Computed values

Crystal  Symmetry  Method  Magnetic moment [μB per atom]
CuMgGaTe₃  C222₁  HSE  0.00
Mg₂Ni₅CuB  P4/mmm  r²SCAN  0.00